Zn$_2$STe in R3m was studied in Stillinger-Weber (force field), where its volume of the conventional unit cell (hexagonal axes, 12 atoms) equals 291.4 Å³.
PdAu2Sn4 in R-3m was studied in SevenNet-l3i5 (machine-learned potential), where its unit cell volume (hexagonal axes, Z = 3) equals 499.3 Å³.